Sb6TeO12 [R-3, no. 148]; rev-vdW-DF2; volume of the unit cell (hexagonal axes): 902.7 Å³; number of atoms in the cell: 57
MgTiAuZn [F-43m, no. 216]; PBEsol; unit cell volume: 259.2 Å³; number of formula units Z: 4
Cs2NaAgF6 [Fm-3m, no. 225]; WC; unit cell volume: 690.6 Å³; number of formula units Z: 4
ScAl3O6 [R-3, no. 148]; PBEsol; unit cell volume (hexagonal axes): 303.3 Å³; number of atoms in the cell: 30
In2Ge3O2 [P-421m, no. 113]; r2SCAN; volume of the unit cell: 293.7 Å³; number of formula units Z: 2
Sr4Sb2O [I-42d, no. 122]; revTPSS; unit cell volume (28 atoms): 1145 Å³; volume per atom: 40.89 Å³
PtAg3 [Pm-3m, no. 221]; r2SCAN-L; unit cell volume: 68.23 Å³; number of formula units Z: 1
CaLa4ZnSe8 [I-4, no. 82]; PET-OMat-S (machine-learned potential); cell volume (Z = 2): 740.3 Å³
Tl3TaS4 [I-43m]; r2SCAN; unit-cell volume: 464.3 Å³; number of formula units Z: 2
Sr2FeAlO6 [Fm-3m, no. 225]; r2SCAN+U; unit-cell volume (Z = 4): 432.4 Å³
GaSbTa2O8 [P2]; PBEsol; cell volume V (Z = 1): 142.4 Å³
Ba2CdS2I2 [I4/mmm, no. 139]; r2SCAN+rVV10; conventional cell volume (Z = 2): 461.0 Å³; volume per atom: 32.93 Å³
Al5Te4Se4 [F-43m, no. 216]; r2SCAN; conventional cell volume: 1377 Å³; number of atoms in the cell: 52; volume per atom: 26.48 Å³
fcc Pd; EAM (force field); conventional cell volume: 58.88 Å³; number of atoms in the cell: 4; volume per atom: 14.72 Å³
calcite-type VBO3; MACE-MPA-0 (machine-learned potential); cell volume V (hexagonal axes, 30 atoms): 280.8 Å³; volume per atom: 9.360 Å³
AsBi3Se2Te4 [Imm2, no. 44]; PET-MAD-S 1.6 (machine-learned potential); unit-cell volume (20 atoms): 618.4 Å³; volume per atom: 30.92 Å³